DFT results

r2SCAN predicts that AlZnAu<sub>6</sub> (space group #187) has an ε<sub>1</sub> at 633 nm of -15 and an imaginary part of the dielectric constant at a wavelength of 633 nm of 6.1.
r2SCAN predicts that In<sub>2</sub>IrLi (space group #225) has an ε<sub>1</sub> at 633 nm of -1.2 and an imaginary part of the dielectric constant at a wavelength of 633 nm of 7.7.
r2SCAN gives InHgNa (space group #187) an ε<sub>1</sub> at 633 nm of -19 and an imaginary part of the dielectric constant at a wavelength of 633 nm of 38.
r2SCAN predicts that Mo<sub>3</sub>WV<sub>4</sub> (space group #47) has an ε<sub>1</sub> at 633 nm of -0.46 and an imaginary part of the dielectric constant at a wavelength of 633 nm of 27.